Simulation summary

Cu<sub>2</sub>NiSn (space group #123) / PBEsol / unit-cell volume (Z = 1) 53.06 Å³
Ag<sub>4</sub>NiO<sub>2</sub>F (space group #12) / PBEsol / volume of the unit cell (16 atoms) 203.0 Å³ / volume per atom 12.69 Å³
NbW<sub>2</sub>MoS<sub>8</sub> (space group #187) / PBE+D3(BJ) / unit cell volume 211.4 Å³ / number of atoms in the cell 12
Y<sub>2</sub>CoAl<sub>8</sub> (space group #123) / CHGNet 0.3.0 (machine-learned potential) / volume of the conventional unit cell (11 atoms) 199.3 Å³
BaCaRu<sub>2</sub>O<sub>6</sub> (space group #225) / PW91 / unit cell volume (40 atoms) 502.5 Å³
scandium monoselenide (space group #186) / SevenNet-0 (machine-learned potential) (remark: doubtful: it relaxed to a cell whose proportions differ from the given one's by over 8%) / volume of the unit cell (Z = 2) 107.8 Å³
bcc iron (space group #229) / MEAM (force field) / unit cell volume 23.48 Å³ / number of atoms in the cell 2
BaZrAg (space group P4/nmm) / PBEsol / conventional cell volume 175.5 Å³ / number of formula units Z 2
indium (space group #194) / PBE / volume of the unit cell (4 atoms) 108.6 Å³
silver aluminum oxide (space group #123) / r²SCAN+D3(BJ) / volume of the conventional unit cell (Z = 1) 47.87 Å³
TiNiIrSn (space group #119) / PBEsol / cell volume 118.8 Å³ / number of formula units Z 2
Li<sub>4</sub>CuZnGe<sub>2</sub> (space group #115) / r²SCAN+rVV10 / unit cell volume 106.9 Å³ / number of formula units Z 1 / volume per atom 13.36 Å³
MoV<sub>3</sub>Se<sub>8</sub> (space group #12) / PBEsol / unit-cell volume 443.9 Å³ / number of formula units Z 2
Ag<sub>2</sub>Zn<sub>2</sub>O<sub>5</sub> (space group #1) / r2SCAN / unit cell volume 830.3 Å³ / number of atoms in the cell 63
CoNiAl<sub>2</sub> (space group #225) / r2SCAN / unit cell volume (Z = 4) 187.3 Å³
Y<sub>3</sub>ReB<sub>7</sub> (space group #63) / PET-OMat-S (machine-learned potential) / conventional cell volume 522.2 Å³ / number of atoms in the cell 44
ZrV<sub>2</sub>Ru<sub>3</sub> (space group #123) / PET-MAD-S 1.6 (machine-learned potential) / volume of the conventional unit cell (6 atoms) 89.66 Å³
γ-cuprous iodide (space group #216) / PBEsol+U / volume of the conventional unit cell (8 atoms) 212.2 Å³
Zr3Tc2Zn (space group P-3m1) / r2SCAN / unit-cell volume (6 atoms) 107.2 Å³
TaAgAl (space group #74) / HSE06 / unit cell volume 195.7 Å³ / number of atoms in the cell 12
CdHgSSe (space group #160) / PET-OMAD-S (machine-learned potential) / conventional cell volume (hexagonal axes, 12 atoms) 320.3 Å³
Hf<sub>4</sub>ReZn<sub>3</sub> (space group #47) / PBEsol / unit-cell volume (8 atoms) 138.6 Å³
ZrSnS<sub>4</sub> (space group #10) / PET-OMat-S+D3(BJ) (machine-learned potential) / unit cell volume 133.8 Å³ / number of formula units Z 1 / volume per atom 22.31 Å³
CaF2-type PtGa<sub>2</sub> / rSCAN / cell volume 208.4 Å³ / number of atoms in the cell 12